## rock salt OZn (space group Fm-3m)
rigid-ion Morse (force field) results
unit cell volume (8 atoms): 72.43 Å³
volume per atom: 9.054 Å³

## tetragonal Co2Y3Zn (space group P4/mmm)
GAM results
cell volume: 126.8 Å³
number of formula units Z: 1

## Mo5Ge3 (space group I4/mcm)
r2SCAN meta-GGA results
unit-cell volume (Z = 4): 480.6 Å³

## tetragonal BaMn2Sb2 (space group I4/mmm)
revPBE+D3 results
remark: D3 may have made this false
volume of the unit cell: 259.8 Å³
number of atoms in the cell: 10

## tetragonal Lu2MoW (space group P4mm)
GGA-PBEsol results
unit cell volume: 82.98 Å³
number of atoms in the cell: 4
volume per atom: 20.74 Å³

## cubic perovskite CsF3Pb
r2SCAN meta-GGA results
unit-cell volume: 112.8 Å³
number of atoms in the cell: 5
volume per atom: 22.57 Å³

## tetragonal N4NbTi2Zr (space group P4/mmm)
GGA-PBEsol results
volume of the conventional unit cell (Z = 1): 82.63 Å³
volume per atom: 10.33 Å³

## hexagonal RuSn8 (space group P-62m)
r2SCAN meta-GGA results
volume of the conventional unit cell: 229.9 Å³
number of formula units Z: 1
volume per atom: 25.55 Å³